DFT results

When CsRbKP (#216) is calculated with r²SCAN, the volume of the unit cell is 567.7 Å³ and the number of formula units Z is 4. We ran MS1 on stannite Ag2CdSnSe4 and found that its volume of the unit cell (Z = 2) is 450.3 Å³ and its volume per atom is 28.14 Å³. When Cs2AmBr5 (#62) is calculated with r2SCAN+rVV10, the volume of the unit cell (Z = 4) is 1251 Å³. We ran LDA on Cu3Zn (#187) and found that its volume of the unit cell is 45.33 Å³, its number of formula units Z is 1 and its volume per atom is 11.33 Å³. When MnTcO4 (#13) is calculated with r²SCAN, the volume of the unit cell is 119.0 Å³ and the number of formula units Z is 2. We ran r²SCAN on Mn3TiN3 (Cmc21) and found that its volume of the unit cell (28 atoms) is 303.8 Å³. We ran GGA-PBEsol on TaTiN2 (#44) and found that its volume of the unit cell is 81.18 Å³, its number of formula units Z is 2 and its volume per atom is 10.15 Å³. When Ba4Pd2Au (R-3m) is calculated with PET-OMAD-S (machine-learned potential), the volume of the unit cell (hexagonal axes) is 682.2 Å³, the number of formula units Z is 3 and the volume per atom is 32.49 Å³. We ran PET-MAD-S 1.6 (machine-learned potential) on CdHg3Se3Te (#160) and found that its volume of the unit cell (hexagonal axes, 24 atoms) is 743.4 Å³ and its volume per atom is 30.98 Å³. When Y3O (R-3c) is calculated with GGA-PBEsol, the volume of the unit cell (hexagonal axes) is 536.5 Å³ and the number of formula units Z is 6. We ran r2SCAN+rVV10 on KSrPmCl6 (P-31c) and found that its volume of the unit cell is 587.3 Å³ and its number of formula units Z is 2. We ran GGA-PBEsol on Ti2VC2Si (#156) and found that its volume of the unit cell is 134.6 Å³ and its number of formula units Z is 2. When Sb3O7F (Cmmm) is calculated with GGA-PBE, the volume of the unit cell is 273.9 Å³, the number of atoms in the cell is 22 and the volume per atom is 12.45 Å³. When PdPtBi (I4/mmm) is calculated with GGA-PBE, the volume of the unit cell is 237.5 Å³ and the number of atoms in the cell is 12. When Sn5S2SeTe2 (C2/m) is calculated with GGA-PBEsol, the volume of the unit cell is 539.7 Å³ and the number of formula units Z is 2. When ZrSn2S2Se4 (#8) is calculated with PET-MAD-S 1.6+D3(BJ) (machine-learned potential), the volume of the unit cell (Z = 2) is 451.3 Å³.